DFT results

According to r²SCAN, Sr2CoFeO6 (P4/mmm) has a conventional cell volume of 110.0 Å³ and a number of atoms in the cell of 10.
At the r²SCAN level, Al₄PAsSb₂ (P3m1) shows a conventional cell volume of 203.5 Å³ and a number of atoms in the cell of 8.
According to MACE-MPA-0 (machine-learned potential), intermetallic InPb (Pm3̄m) has a conventional cell volume (2 atoms) of 59.22 Å³.
At the BLYP+U level, wurtzite MgS (P63mc) shows a conventional cell volume (Z = 2) of 94.92 Å³.
According to PET-OMat-S+D3(BJ) (machine-learned potential), N₂SeS₂O₂ (C2/c) has a conventional cell volume of 476.2 Å³, a number of formula units Z of 4 and a volume per atom of 17.01 Å³.
According to r2SCAN+U, calcium manganese oxide (Ca₄MnO₅) (R3̄m) has a conventional cell volume (hexagonal axes) of 395.1 Å³ and a number of atoms in the cell of 30.
According to r2SCAN+U, Fe10V9O30 (P1) has a conventional cell volume of 502.7 Å³ and a number of formula units Z of 1.
According to optB88-vdW, TaMoN2 (P63/mmc) has a conventional cell volume of 84.18 Å³, a number of formula units Z of 2 and a volume per atom of 10.52 Å³.
According to WC, lanthanum titanium oxide (LaTiO₃) (R3̄c) has a conventional cell volume (hexagonal axes) of 362.0 Å³, a number of atoms in the cell of 30 and a volume per atom of 12.07 Å³.
According to HSE06, thallium vanadium oxide (Tl₃VO₄) (Imm2) has a conventional cell volume (Z = 2) of 330.8 Å³.
According to PBEsol, zirconium aluminum carbide (Zr₃Al₃C₅) (P6₃/mmc) has a conventional cell volume (22 atoms) of 264.3 Å³.
At the PET-MAD-S 1.6 (machine-learned potential) level, intermetallic W₃Nb₃PtAg (Pmmm) shows a conventional cell volume of 133.4 Å³ and a number of atoms in the cell of 8.
At the PET-OMat-S (machine-learned potential) level, intermetallic AgIn₂ (Fm3̄m) shows a conventional cell volume of 303.7 Å³ and a number of atoms in the cell of 12.
According to PET-OMat-S (machine-learned potential), hcp Cd has a conventional cell volume (2 atoms) of 45.34 Å³.
According to PBEsol, intermetallic AgNiSn (I4/mmm) has a conventional cell volume of 197.3 Å³ and a number of atoms in the cell of 12.
At the r2SCAN+rVV10 level, LiCuF4 (P21/c) shows a conventional cell volume (Z = 2) of 125.6 Å³ and a volume per atom of 10.47 Å³.
At the PBE0 level, AgBiP₂S₆ (P1̄) (remark: it relaxed far from the starting structure) shows a conventional cell volume (20 atoms) of 481.0 Å³ and a volume per atom of 24.05 Å³.
At the SevenNet-0 (machine-learned potential) level, hafnium ruthenium molybdenum nitride (HfRuMoN₃) (I4mm) (remark: doubtful: it relaxed to a cell whose proportions differ from the given one's by over 8%) shows a conventional cell volume (12 atoms) of 132.9 Å³.
According to PBEsol, Cs₂K₂H₃Br (Pmmm) has a conventional cell volume (8 atoms) of 257.9 Å³.
At the r2SCAN+rVV10 level, scandium cadmium telluride (Sc₆CdTe₂) (P6̄2m) shows a conventional cell volume of 205.1 Å³ and a number of formula units Z of 1.
At the r²SCAN level, intermetallic La₄Pt₃Ga₁₆ (P4/mmm) shows a conventional cell volume of 452.6 Å³ and a number of formula units Z of 1.
According to PBEsol, Pd₂Cl₅F₃ (Cm) has a conventional cell volume (Z = 2) of 373.6 Å³.
According to PBEsol, Fe₄WTeO₁₂ (Cmmm) has a conventional cell volume of 346.8 Å³ and a number of formula units Z of 2.
According to HSE06, barium lutetium oxide (Ba₃Lu₂O₆) (I4/mmm) has a conventional cell volume of 396.7 Å³, a number of atoms in the cell of 22 and a volume per atom of 18.03 Å³.
At the r²SCAN level, W2Co3CuNi2 (C2) shows a conventional cell volume (Z = 2) of 188.5 Å³ and a volume per atom of 11.78 Å³.
According to r2SCAN+rVV10, C₈H₈N₄O₂S (Cc) has a conventional cell volume (92 atoms) of 921.8 Å³.
According to r2SCAN+D3(BJ), In₂Ga₂S₃Se (P3m1) has a conventional cell volume of 197.2 Å³ and a number of atoms in the cell of 8.
According to optPBE-vdW, Ca₃SSe₂ (P3̄m1) has a conventional cell volume of 152.8 Å³ and a number of atoms in the cell of 6.
According to PET-OMat-S (machine-learned potential), tantalum molybdenum nitride (TaMo₅N₆) (P6̄m2) has a conventional cell volume of 123.7 Å³, a number of formula units Z of 1 and a volume per atom of 10.31 Å³.
According to MS2, zinc-blende AlP has a conventional cell volume of 163.4 Å³, a number of formula units Z of 4 and a volume per atom of 20.43 Å³.
At the r2SCAN+rVV10 level, Cs4Ra2SnAs4 (Cc) shows a conventional cell volume of 1763 Å³, a number of atoms in the cell of 44 and a volume per atom of 40.06 Å³.
According to LDA, LiBS₂ (I4̄2d) has a conventional cell volume (Z = 4) of 224.8 Å³ and a volume per atom of 14.05 Å³.